Simulation summary

1. FeH10C8O12 (No. 2): r2SCAN+U+rVV10 shifted to the HSE06 gap refractive index at 589 nm (at 41° from b) 1.50, refractive index at 589 nm (at 41° from c) 2.05, refractive index at 589 nm (at 50° from c) 2.16
2. Zn3MoO6 (No. 146): r2SCAN (remark: without LO-TO splitting) top optical phonon 802 cm⁻¹
3. Mg in place of Ga at the interface of Au(001) on GaAs(001), 1.56×10¹⁴ per cm²: HSE06 (remark: an idealized interface; the same calculation in r2SCAN failed its lab check on Si and Ge) energy relative to the main interface site (in place of Ga, in the interior of GaAs) 1.10 eV, energy relative to the main interface site (in place of Ga, in the third atomic layer of GaAs) 0.55 eV, energy relative to the main interface site (in place of Ga, in the first atomic layer of GaAs) 0.00 eV
4. Cs4AuH3 (No. 47): r2SCAN+rVV10 nearest neighbours (Cs–H) 3.06 Å, nearest neighbours (Cs–Au) 3.34 Å